DFT results

DFT-r2SCAN run on Cr5Tl7O12 (space group C2/m) (remark: another spin order may be lower) finished: total spin moment per formula unit = 15.00 μB
r²SCAN+D3(BJ) run on Re3S3SeTe2 (space group Cm) (remark: another spin order may be lower) finished: total spin moment per formula unit = 1.00 μB
DFT-r2SCAN run on Ag₇Sn (space group Fm3̄m) finished: total spin moment per formula unit = 0.00 μB
PBEsol+SOC run on TmCo₂B₂C (space group I4/mmm) (remark: another spin order may be lower) finished: total spin moment per formula unit = 1.93 μB
PBE0 run on K₂Cd₂Si₂O₇ (space group P3̄1m) finished: total spin moment per formula unit = 0.00 μB
DFT-HSE06 run on Ag₂ZnSnO₄ (space group P2/c) finished: total spin moment per formula unit = 0.00 μB
r²SCAN+rVV10 run on ScBH (space group R3̄m) finished: total spin moment per formula unit = 0.00 μB
DFT-PBEsol run on Th₂IrN₂ (space group I4/mmm) finished: total spin moment per formula unit = 0.00 μB
DFT-r2SCAN run on Ba₅Ta₂O₉Cl₂ (space group P6₃/mmc) finished: total spin moment per formula unit = 0.00 μB
LDA (VWN) run on Fe2Al3 (space group P-3m1) (remark: not the ground state) finished: total spin moment per formula unit = 3.24 μB
AM05 run on Ta₂FeIr₂CoAl₂ (space group P4̄m2) (remark: another spin order may be lower) finished: total spin moment per formula unit = 2.86 μB
DFT-r2SCAN run on Ru₂ZnGe (space group Fm3̄m) finished: total spin moment per formula unit = 0.39 μB
OFR2 run on Mg₅CoNi₂O₈ (space group P4/mmm) (remark: not the ground state) finished: total spin moment per formula unit = 6.07 μB
r²SCAN+rVV10 run on TlLuSe₂ (space group R3̄m) finished: total spin moment per formula unit = 0.00 μB
DFT-r2SCAN run on Y₂Co₂O₇ (space group Fd3̄m) finished: total spin moment per formula unit = 0.00 μB
r²SCAN+rVV10 run on SrHg₂Sn₂ (space group C2/m) finished: total spin moment per formula unit = 0.00 μB
optB86b-vdW run on SrSbI (space group P4/nmm) finished: total spin moment per formula unit = 0.00 μB
DFT-r2SCAN run on ZrNiAg₂ (space group Pmmn) finished: total spin moment per formula unit = 0.00 μB
DFT-r2SCAN run on PdZrO₃ (space group P2₁/m) finished: total spin moment per formula unit = 0.00 μB
r²SCAN+rVV10 run on NH₄Mo₃S₆·NH₃ (space group P1) finished: total spin moment per formula unit = 0.00 μB
DFT-HSE06 run on tin hexaselenohypodiphosphate (space group R3̄) finished: total spin moment per formula unit = 0.00 μB
DFT-r2SCAN run on NbFeB₂ (space group Pnma) finished: total spin moment per formula unit = 0.00 μB
DFT-PBEsol run on Ti₃VO₈ (space group C222) finished: total spin moment per formula unit = 0.97 μB
r²SCAN+D4 run on HfTe (space group P-3m1) finished: total spin moment per formula unit = 0.00 μB
WC run on Ca₂FeNbO₆ (space group Pmm2) (remark: another spin order may be lower) finished: total spin moment per formula unit = 3.82 μB
DFT-HSE06 run on SrCaPt (space group Pnma) finished: total spin moment per formula unit = 0.00 μB
r²SCAN+rVV10 run on LiHg₂InS₄ (space group I4̄2m) finished: total spin moment per formula unit = 0.00 μB
r²SCAN+U run on Mg₃VO₄ (space group Cmmm) finished: total spin moment per formula unit = 0.00 μB
DFT-r2SCAN run on Zr₃Cu₂Zn₄ (space group I4₁/amd) finished: total spin moment per formula unit = 3.47 μB
r²SCAN+D3(BJ) run on TiVPb₂S₈ (space group P3̄m1) (remark: another spin order may be lower) finished: total spin moment per formula unit = 1.00 μB
DFT-r2SCAN run on Pb₂Y₂O₇ (space group Fd3̄m) finished: total spin moment per formula unit = 0.00 μB
DFT-PBE run on Zr₂OsPtSb₂ (space group I4̄2d) finished: total spin moment per formula unit = 0.00 μB